| formula | space group | functional | magnetic moment per formula unit [μB] |
|---|---|---|---|
| manganese orthogermanate | Pbam | r2SCAN+U | 0.00 |